First-principles data

DFT (r2SCAN) predicts that Mo2MnSi2 in P4/mbm has a cell volume per atom of 14.0 Å^3/atom.
DFT (r2SCAN) gives orthorhombic Ga₂Zn₃Mg₈ in Cmmm a theoretical band gap of 0.00 eV.
r2SCAN+rVV10 predicts that orthorhombic PuMgCsTe₃ in Cmcm has an energy above hull (E_hull) of 0.0 meV atom⁻¹, a cohesive energy per atom of 3.64 eV/atom, a density ρ of 5.67 g/cc and a spin-orbit-corrected formation energy per atom of -1.317 eV/atom.
DFT (r2SCAN) predicts that rhombohedral Fe₃Ti₂Ge₂ in R3m has a volume magnetization μ_0M of 0.24 T and a spin polarisation at the Fermi level of -78 %.
r2SCAN+rVV10 gives PdSiSe3 in C2/m (at 600 K) a 50% thermal conductivity accumulation frequency at 100 nm grain size of 61 cm⁻¹ and a 90% thermal conductivity accumulation frequency at 100 nm grain size of 132 cm⁻¹.
DFT (r2SCAN) predicts that tetragonal Ag₂ScY₃ in P4/mmm has an elastic tensor component C11 of 98.1 GPa, an elastic tensor component C12 of 38.6 GPa, an elastic tensor component C13 of 44.4 GPa, an elastic tensor component C33 of 92.3 GPa, an elastic tensor component C44 of 37.3 GPa and an elastic tensor component C66 of 30.7 GPa.
hybrid DFT (HSE06) predicts that tellurium-site nitrogen (NTe) in monoclinic HgCu₂SiTe₂S₂ in C2 has a charge-state transition level (0/−) referenced to the VBM of 0.02 eV and a charge-state transition level (0/−) under the CBM of 0.99 eV.
r2SCAN+rVV10 predicts that triclinic C₁₁H₁₃N₅ in P-1 has a conduction-band effective mass of 14.00 m₀.
SCAN predicts that tetragonal InTe in I4/mcm (+2.4% uniaxial strain along [001]) has a median optical transition energy of 3.178 eV.
DFT (r2SCAN) gives monoclinic Zn₂CdMg₃Se₆ in Cm (at the lattice parameters of Mg₃CdZn₂S₆) a theoretical smallest valence-to-conduction band gap at the same k-point of 2.846 eV.
DFT (r2SCAN) predicts that tetragonal Ga₄CoTiGe in P4/mmm has a density ρ of 7.16 g/cc, a cohesive energy per atom of 3.74 eV/atom and a density of states at the Fermi level of 0.433 per eV per atom.
r2SCAN + SOC gives trigonal WAgSbO₆ in P-31c an E_g (r2SCAN+SOC) of 0.78 eV.